Ag3MnI2F6 (C2/m, #12) / r²SCAN+U / magnetization 0.14 T / spin polarization at EF 19 %
Zr4CoSi (P4/mcc, #124) / DFT-r2SCAN / magnetization 0.006 T / spin polarization at EF 18 %
Rh5Cu (Cm, #8) / DFT-r2SCAN / magnetization 0.29 T / spin polarization at EF 12 %
Mn2Co2GaGe (Pmc21, #26) / DFT-r2SCAN / magnetization 1.37 T / spin polarization at EF -10 %
Fr2NaCeF6 (Fm-3m, #225) / r²SCAN+U / magnetization 0.058 T
Y8Pt (P-62m) / DFT-r2SCAN / magnetization 0.048 T / spin polarization at EF -18 %
NaGdIn2Br6 (C2, #5) / r²SCAN+rVV10 / magnetization 0.23 T
Sr2CaGa2 (P4/mbm) / DFT-r2SCAN / magnetization 0.017 T / spin polarization at EF 19 %